{"formula": "Th2PON", "sg": "P3m1", "xc": "r²SCAN", "EFG tensor eigenvalue V_zz for P [×10²¹ V/m²]": 0.93, "EFG asymmetry parameter η at the P site": 0.00, "EFG tensor eigenvalue V_zz for O [×10²¹ V/m²]": -1.13, "EFG asymmetry parameter η at the O site": 0.00, "magnitude of the O quadrupole coupling constant [MHz]": 0.702, "highest NQR transition frequency for O [MHz]": 0.211}